Simulation summary

orthorhombic VCr2Re9B4 [Amm2, no. 38]
functional: PBE
conventional cell volume: 386.2 Å³
number of atoms in the cell: 32
volume per atom: 12.07 Å³

orthorhombic Mg2WO5 [Cmcm, no. 63]
functional: rMS-RPBEl
conventional cell volume: 398.1 Å³
number of atoms in the cell: 32

K3In7Cl10 [P1]
functional: PBEsol
conventional cell volume: 654.2 Å³
number of atoms in the cell: 20

white tin (elemental tin)
functional: CHGNet 0.3.0 (machine-learned potential)
conventional cell volume: 120.5 Å³
number of atoms in the cell: 4

monoclinic HfZrTi2Se8 [Pm, no. 6]
functional: PBEsol
conventional cell volume: 253.3 Å³
number of formula units Z: 1
volume per atom: 21.11 Å³

BeCl2 [P-3m1]
functional: CHGNet 0.3.0+D3(BJ) (machine-learned potential)
conventional cell volume (Z = 1): 51.88 Å³

orthorhombic CdHgS2 [Pmn21, no. 31]
functional: Stillinger-Weber (force field)
conventional cell volume: 199.9 Å³
number of formula units Z: 2

bcc elemental potassium
functional: r2SCAN
conventional cell volume (2 atoms): 152.8 Å³

monoclinic LaRuMnSi2 [C2, no. 5]
functional: r2SCAN
conventional cell volume: 540.5 Å³
number of atoms in the cell: 30
volume per atom: 18.02 Å³

tetragonal Hf5TiSn2 [I4/mmm, no. 139]
functional: HSE06
conventional cell volume: 338.5 Å³
number of formula units Z: 2
volume per atom: 21.16 Å³

monoclinic AgAuP3 [C2/m, no. 12]
functional: r2SCAN
conventional cell volume (Z = 4): 390.6 Å³

Tm2S3 [Fddd]
functional: HSE06
conventional cell volume: 1978 Å³
number of atoms in the cell: 80
volume per atom: 24.72 Å³